Calculated properties

At the DFT-r2SCAN level, trigonal Fe7Ni2 [#164] shows a logarithmic volume derivative of the magnetic moment of 0.43 and an inverse volume compressibility of 187 GPa.
According to r2SCAN+rVV10 with HSE06 band edges, Pnma BaBr2(100) on P42/mnm SnO2(100) has an Ev(film) - Ev(substrate) of 1.48 eV and an Ec(film) - Ec(substrate) of 3.82 eV.
At the DFT-r2SCAN level, Y2Mg2Fe [I4/mmm] shows a mean Bader charge on yttrium atoms of 1.22 e, a mean Bader charge on magnesium atoms of -0.35 e and a mean Bader charge on iron atoms of -1.74 e.
At the DFT-r2SCAN level, tetragonal W3Cr2 [#123] (remark: metallic, and in good metals electrons carry most of the heat) shows a Pugh ratio (K/G) of 2.11, a vl of 5.59 km s⁻¹, a transverse elastic wave velocity vt of 3.01 km s⁻¹, an average sound velocity of 3.36 km s⁻¹, a Debye temp. of 414 K and a minimum lattice thermal conductivity of 1.1 W/m-K.